We ran RPBE on the (10-10) Zr₂GeTe surface [P6₃/mmc] and found that its adsorption energy of N by RPBE is -0.54 eV.